ZnCr2N (R3m, #160) / r²SCAN / Zn-site V_zz: -5.61 ×10²¹ V/m² / Zn quadrupolar asymmetry parameter η_Q: 0.21 / magnitude of e²qQ/h at the Zn site: 16.5 MHz / Zn NQR frequency ν_NQR (highest line): 4.92 MHz / N-site V_zz: 0.59 ×10²¹ V/m² / N quadrupolar asymmetry parameter η_Q: 0.71
SnPtBa2 (P21/m, #11) / r²SCAN / Sn-site V_zz: 4.79 ×10²¹ V/m² / Sn quadrupolar asymmetry parameter η_Q: 0.76
Bi2CdBaKCs (Pmc21, #26) / r²SCAN+rVV10 / Cs-site V_zz: -8.67 ×10²¹ V/m² / Cs quadrupolar asymmetry parameter η_Q: 0.85 / magnitude of e²qQ/h at the Cs site: 0.719 MHz / Cs NQR frequency ν_NQR (highest line): 0.142 MHz / K-site V_zz: -0.95 ×10²¹ V/m² / K quadrupolar asymmetry parameter η_Q: 0.54
PuMgCuSe3 (P21/m, #11) / r²SCAN / Cu-site V_zz: 1.35 ×10²¹ V/m² / Cu quadrupolar asymmetry parameter η_Q: 0.57 / magnitude of e²qQ/h at the Cu site: 7.16 MHz / Cu NQR frequency ν_NQR (highest line): 3.77 MHz / Mg-site V_zz: -0.52 ×10²¹ V/m² / Mg quadrupolar asymmetry parameter η_Q: 0.19
In2Ag2Te3Se (C2, #5) / r²SCAN+rVV10 / Ag-site V_zz: 1.72 ×10²¹ V/m² / Ag quadrupolar asymmetry parameter η_Q: 0.91 / In-site V_zz: 0.71 ×10²¹ V/m² / In quadrupolar asymmetry parameter η_Q: 0.81 / magnitude of e²qQ/h at the In site: 13.2 MHz / In NQR frequency ν_NQR (highest line): 2.08 MHz
Zn4Ni3Mn (Immm, #71) / r²SCAN / Mn-site V_zz: -2.00 ×10²¹ V/m² / Mn quadrupolar asymmetry parameter η_Q: 0.73 / magnitude of e²qQ/h at the Mn site: 16.0 MHz / Mn NQR frequency ν_NQR (highest line): 4.42 MHz
IrLaAs (P63/mmc, #194) / r²SCAN / La-site V_zz: -5.20 ×10²¹ V/m² / La quadrupolar asymmetry parameter η_Q: 0.00 / magnitude of e²qQ/h at the La site: 25.9 MHz / La NQR frequency ν_NQR (highest line): 5.55 MHz / As-site V_zz: -3.55 ×10²¹ V/m² / As quadrupolar asymmetry parameter η_Q: 0.00
Ta2BS (P63/mmc, #194) / r²SCAN / Ta-site V_zz: 4.32 ×10²¹ V/m² / Ta quadrupolar asymmetry parameter η_Q: 0.00 / magnitude of e²qQ/h at the Ta site: 331 MHz / Ta NQR frequency ν_NQR (highest line): 70.9 MHz / B-site V_zz: 0.28 ×10²¹ V/m² / B quadrupolar asymmetry parameter η_Q: 0.00
Ag6Br5F (P3m1, #156) / r²SCAN+rVV10 / F-site V_zz: 0.53 ×10²¹ V/m² / F quadrupolar asymmetry parameter η_Q: 0.00
Au2AgGeSe4 (I222, #23) / r²SCAN+rVV10 / Ge-site V_zz: 1.55 ×10²¹ V/m² / Ge quadrupolar asymmetry parameter η_Q: 0.60 / magnitude of e²qQ/h at the Ge site: 7.32 MHz / Ge NQR frequency ν_NQR (highest line): 1.18 MHz
Au2HgF8 (P4/mcc, #124) / r²SCAN / F-site V_zz: 22.0 ×10²¹ V/m² / F quadrupolar asymmetry parameter η_Q: 0.23
Mg2CaBaSi2 (P-3m1, #164) / r²SCAN / Ba-site V_zz: -3.83 ×10²¹ V/m² / Ba quadrupolar asymmetry parameter η_Q: 0.00 / magnitude of e²qQ/h at the Ba site: 21.9 MHz / Ba NQR frequency ν_NQR (highest line): 10.9 MHz / Ca-site V_zz: 0.21 ×10²¹ V/m² / Ca quadrupolar asymmetry parameter η_Q: 0.00
ScYLa (P3m1, #156) / r²SCAN / La-site V_zz: -5.40 ×10²¹ V/m² / La quadrupolar asymmetry parameter η_Q: 0.00 / magnitude of e²qQ/h at the La site: 26.9 MHz / La NQR frequency ν_NQR (highest line): 5.77 MHz / Y-site V_zz: 2.34 ×10²¹ V/m² / Y quadrupolar asymmetry parameter η_Q: 0.00
AlGaIrRu (Pmmm, #47) / r²SCAN / Ru-site V_zz: -4.41 ×10²¹ V/m² / Ru quadrupolar asymmetry parameter η_Q: 0.27 / magnitude of e²qQ/h at the Ru site: 49.1 MHz / Ru NQR frequency ν_NQR (highest line): 14.5 MHz / Ga-site V_zz: -1.84 ×10²¹ V/m² / Ga quadrupolar asymmetry parameter η_Q: 0.13
BaSbP2O8 (P-3, #147) / r²SCAN / Ba-site V_zz: 8.16 ×10²¹ V/m² / Ba quadrupolar asymmetry parameter η_Q: 0.00 / magnitude of e²qQ/h at the Ba site: 46.5 MHz / Ba NQR frequency ν_NQR (highest line): 23.3 MHz / Sb-site V_zz: -2.59 ×10²¹ V/m² / Sb quadrupolar asymmetry parameter η_Q: 0.00
Ca2(CN2)F2 (P-3m1) / r²SCAN / N-site V_zz: 1.53 ×10²¹ V/m² / N quadrupolar asymmetry parameter η_Q: 0.00 / magnitude of e²qQ/h at the N site: 0.754 MHz / N NQR frequency ν_NQR (highest line): 0.565 MHz / F-site V_zz: -0.51 ×10²¹ V/m² / F quadrupolar asymmetry parameter η_Q: 0.00
CrAlO2Cl2 (Pmm2, #25) / r²SCAN+U+rVV10 / Al-site V_zz: 1.01 ×10²¹ V/m² / Al quadrupolar asymmetry parameter η_Q: 0.60 / magnitude of e²qQ/h at the Al site: 3.58 MHz / Al NQR frequency ν_NQR (highest line): 1.01 MHz / Cr-site V_zz: -3.89 ×10²¹ V/m² / Cr quadrupolar asymmetry parameter η_Q: 0.20
SrCa2Pd2 (P4/mbm) / r²SCAN / Sr-site V_zz: 5.83 ×10²¹ V/m² / Sr quadrupolar asymmetry parameter η_Q: 0.00 / magnitude of e²qQ/h at the Sr site: 43.0 MHz / Sr NQR frequency ν_NQR (highest line): 7.16 MHz / Ca-site V_zz: 2.73 ×10²¹ V/m² / Ca quadrupolar asymmetry parameter η_Q: 0.02
Ir2NiSe5 (Cmcm, #63) / r²SCAN+rVV10 / Ni-site V_zz: 6.36 ×10²¹ V/m² / magnitude of e²qQ/h at the Ni site: 24.9 MHz / Ni NQR frequency ν_NQR (highest line): 12.6 MHz
Ni3Ba2As4 (Fmmm, #69) / r²SCAN / Ba-site V_zz: -7.49 ×10²¹ V/m² / Ba quadrupolar asymmetry parameter η_Q: 0.94 / magnitude of e²qQ/h at the Ba site: 42.8 MHz / Ba NQR frequency ν_NQR (highest line): 24.4 MHz / As-site V_zz: -12.3 ×10²¹ V/m² / As quadrupolar asymmetry parameter η_Q: 0.02
AgMg2GaTe4 (I-42m) / r²SCAN+rVV10 / Ag-site V_zz: 3.09 ×10²¹ V/m² / Ag quadrupolar asymmetry parameter η_Q: 0.00 / Mg-site V_zz: 0.00 ×10²¹ V/m² / Ga-site V_zz: -0.112 ×10²¹ V/m² / Ga quadrupolar asymmetry parameter η_Q: 0.00 / magnitude of e²qQ/h at the Ga site: 0.461 MHz
Al12Pd6Ba (R-3m, #166) / r²SCAN / Ba-site V_zz: 4.31 ×10²¹ V/m² / Ba quadrupolar asymmetry parameter η_Q: 0.00 / magnitude of e²qQ/h at the Ba site: 24.6 MHz / Ba NQR frequency ν_NQR (highest line): 12.3 MHz / Pd-site V_zz: -1.84 ×10²¹ V/m² / Pd quadrupolar asymmetry parameter η_Q: 0.96
Ni2IrTe6 (C2/m) / r²SCAN+rVV10 / Ni-site V_zz: 0.93 ×10²¹ V/m² / Ni quadrupolar asymmetry parameter η_Q: 0.58 / magnitude of e²qQ/h at the Ni site: 3.63 MHz / Ni NQR frequency ν_NQR (highest line): 1.91 MHz
BeNa6S4 (P63mc, #186) / r²SCAN / Be-site V_zz: -0.024 ×10²¹ V/m² / Be quadrupolar asymmetry parameter η_Q: 0.00 / magnitude of e²qQ/h at the Be site: 0.030 MHz / Be NQR frequency ν_NQR (highest line): 0.015 MHz
Al4Zn2Ba3 (C2/m, #12) / r²SCAN / Zn-site V_zz: -4.85 ×10²¹ V/m² / Zn quadrupolar asymmetry parameter η_Q: 0.38 / magnitude of e²qQ/h at the Zn site: 14.3 MHz / Zn NQR frequency ν_NQR (highest line): 4.18 MHz
SnAs4Se7 (P-3m1) / r²SCAN+rVV10 / Sn-site V_zz: -1.27 ×10²¹ V/m² / Sn quadrupolar asymmetry parameter η_Q: 0.00
Co2NbTa3 (Fmm2, #42) / r²SCAN / Nb-site V_zz: 5.31 ×10²¹ V/m² / Nb quadrupolar asymmetry parameter η_Q: 0.32 / magnitude of e²qQ/h at the Nb site: 41.1 MHz / Nb NQR frequency ν_NQR (highest line): 6.79 MHz / Co-site V_zz: 0.92 ×10²¹ V/m² / Co quadrupolar asymmetry parameter η_Q: 0.31
GaZn3B6PO12 (R3m, #160) / r²SCAN / P-site V_zz: 5.00 ×10²¹ V/m² / P quadrupolar asymmetry parameter η_Q: 0.00
Co2TlRbBr8 (P-1, #2) / r²SCAN+U+rVV10 / Co-site V_zz: 15.3 ×10²¹ V/m² / Co quadrupolar asymmetry parameter η_Q: 0.13 / magnitude of e²qQ/h at the Co site: 155 MHz / Co NQR frequency ν_NQR (highest line): 33.2 MHz
Cu3MgSi2 (Immm, #71) / r²SCAN / Mg-site V_zz: -0.68 ×10²¹ V/m² / Mg quadrupolar asymmetry parameter η_Q: 0.44 / magnitude of e²qQ/h at the Mg site: 3.25 MHz / Mg NQR frequency ν_NQR (highest line): 0.943 MHz
TlCu2RuCl8 (P-1) / r²SCAN+U+rVV10 / Tl-site V_zz: -10.8 ×10²¹ V/m² / Tl quadrupolar asymmetry parameter η_Q: 0.26 / Cu-site V_zz: -5.74 ×10²¹ V/m² / Cu quadrupolar asymmetry parameter η_Q: 0.32 / magnitude of e²qQ/h at the Cu site: 30.6 MHz / Cu NQR frequency ν_NQR (highest line): 15.5 MHz
filled skutterudite Ru4BaAs12 / r²SCAN / Ba-site V_zz: 0.00 ×10²¹ V/m² / Ru-site V_zz: 5.80 ×10²¹ V/m² / Ru quadrupolar asymmetry parameter η_Q: 0.00 / magnitude of e²qQ/h at the Ru site: 64.5 MHz / Ru NQR frequency ν_NQR (highest line): 19.3 MHz / As-site V_zz: -13.3 ×10²¹ V/m²